First-principles data

Formula  Space group  Method  Unit cell volume (20 atoms) [Å³]
monoclinic CoTa2Ge2  C2/m, #12  GGA-PBEsol  295.6